compound; space group; case; functional; mean IS (rel. to Ir-189 source) [mm/s]
Os3Pu5; #140; 189Os nuclear gamma resonance (NGR) spectrum; r²SCAN; -2.26